Q: What does PET-OMat-S (machine-learned potential) give for Y2CoNi3Si4 (space group P-4m2, No. 115)?
A: The conventional cell volume (10 atoms) is 147.7 Å³ and the volume per atom is 14.77 Å³.